| Compound | Space group | Case | Functional | Calculated band gap [eV] |
|---|---|---|---|---|
| Pt5Ag3 | Amm2 | +1% biaxial strain in the (001) plane | HSE06 | 0.0 |
| K2SnCd2Te4 | C2/m | - | r2SCAN | 1.2 |